Simulation summary

r2SCAN gives PtNiY6 in Pmc21 a mean Bader basin volume (Y) of 24.1 Å³, a mean Bader basin volume (Ni) of 34.4 Å³ and a mean Bader basin volume (Pt) of 40.1 Å³. r2SCAN predicts that TlLi in Cmce has a mean Bader basin volume (Li) of 4.2 Å³ and a mean Bader basin volume (Tl) of 40.3 Å³. r2SCAN gives Be2MgF6 in C2/c a mean Bader basin volume (Mg) of 4.5 Å³, a mean Bader basin volume (Be) of 1.3 Å³ and a mean Bader basin volume (F) of 14.8 Å³. r2SCAN gives RhRu4FeTi2B2 in P2/m a mean Bader basin volume (Ti) of 9.4 Å³, a mean Bader basin volume (Fe) of 10.4 Å³, a mean Bader basin volume (Ru) of 15.9 Å³, a mean Bader basin volume (Rh) of 16.5 Å³ and a mean Bader basin volume (B) of 7.2 Å³. r2SCAN predicts that Sn2Pd2TiHf in Pm has a mean Bader basin volume (Hf) of 15.2 Å³, a mean Bader basin volume (Ti) of 11.9 Å³, a mean Bader basin volume (Pd) of 23.2 Å³ and a mean Bader basin volume (Sn) of 24.3 Å³. r2SCAN gives rubidium indium molybdate in Pnma a mean Bader basin volume (Rb) of 26.3 Å³, a mean Bader basin volume (In) of 11.5 Å³, a mean Bader basin volume (Mo) of 11.0 Å³ and a mean Bader basin volume (O) of 17.2 Å³. r2SCAN predicts that La2Bi2OS4F in P-4m2 has a mean Bader basin volume (La) of 19.3 Å³, a mean Bader basin volume (Bi) of 23.9 Å³, a mean Bader basin volume (O) of 13.5 Å³, a mean Bader basin volume (S) of 27.4 Å³ and a mean Bader basin volume (F) of 11.2 Å³. r2SCAN gives PtNi2Co in P4/mmm a mean Bader basin volume (Co) of 10.1 Å³, a mean Bader basin volume (Ni) of 10.5 Å³ and a mean Bader basin volume (Pt) of 16.9 Å³.